[r2SCAN+U] K₂MoCl₂F₄ [C2/m, #12]: principal component of the electric field gradient at the fluorine site = 6.86 ×10²¹ V/m², (V_xx − V_yy)/V_zz at the F site = 0.92